According to r2SCANh, NaSr4SnSe4 (I-4) has a volume of the conventional unit cell (Z = 16) of 4939 Å³.